Simulation summary

compound; space group; method; cell volume (16 atoms) [Å³]
InIrHfMg; F-43m, cubic; r2SCAN; 290.4